Formula  Space group  System  Theory  Largest shift of a host atom [Å]
cesium scandium fluoride (CsSc2F7)  Cmmm  neutral interstitial F (F_i), 30-atom cell  r2SCAN  0.918
lanthanum iron gallium germanide (La3FeGa3Ge2)  P31m  neutral H interstitial (H_i), 27-atom cell  r2SCAN  0.189